First-principles data

Crystal & Space group & Method & E above hull [meV per atom] & D_calc [g/cm^3] \\
\hline
MnAsO4·H2O & C2/c & r2SCAN+U & 0.0 & 3.66 \\